Calculated properties

Calculations on monoclinic MnPdSb4 (space group P2/m) (UUDD spin arrangement) with HSE06 (remark: doubtful: it includes the strain energy of another functional's geometry) yield a relative total energy (ferromagnetic start = 0) of -7.344 meV per Mn atom.